{"formula": "BaPtH6", "sg": "R-3m, no. 166", "xc": "r²SCAN", "net magnetic moment [μB/formula unit]": 0.00}
{"formula": "V3ReS6Se2", "sg": "Imm2", "xc": "HSE06+D3(BJ)", "remark": "another spin order may be lower", "net magnetic moment [μB/formula unit]": 2.00}
{"formula": "CoCuO4", "sg": "Cmmm, no. 65", "xc": "GGA-PBE", "remark": "another spin order may be lower", "net magnetic moment [μB/formula unit]": 1.91}
{"formula": "CaCu2(BO3)2", "sg": "I-42m", "xc": "r2SCAN+U", "net magnetic moment [μB/formula unit]": 0.00}
{"formula": "Rh3Co4Ti", "sg": "Pmm2, no. 25", "xc": "r²SCAN", "remark": "doubtful; another spin order may be lower", "net magnetic moment [μB/formula unit]": 7.03}
{"formula": "Zr5GaGe3", "sg": "Cmcm", "xc": "r²SCAN", "net magnetic moment [μB/formula unit]": 0.00}
{"formula": "NdSH", "sg": "P4/nmm, no. 129", "xc": "HSE", "remark": "another spin order may be lower", "net magnetic moment [μB/formula unit]": 3.0}
{"formula": "HoBi", "sg": "Fm-3m, no. 225", "xc": "WC", "remark": "other calculations of this phase find no net moment", "net magnetic moment [μB/formula unit]": 3.71}
{"formula": "K3Cr2P3S12", "sg": "P21/c, no. 14", "xc": "revPBE+D3", "remark": "it relaxed far from the starting structure; in its own antiferromagnetic order", "net magnetic moment [μB/formula unit]": 0.00}
{"formula": "NaPd2Si2", "sg": "I4/mmm, no. 139", "xc": "r²SCAN", "net magnetic moment [μB/formula unit]": 0.00}
{"formula": "Mn2HgSeTe2", "sg": "Cm, no. 8", "xc": "HSE12s", "remark": "not the ground state", "net magnetic moment [μB/formula unit]": 10.00}
{"formula": "Sc2(HPO3)3", "sg": "P63/m, no. 176", "xc": "r²SCAN", "net magnetic moment [μB/formula unit]": 0.00}